DFT results

Formula, Symmetry, Method, V/N [Å^3/atom]
tetragonal Bi2SrBa2, P4/mbm, r2SCAN+rVV10, 41.6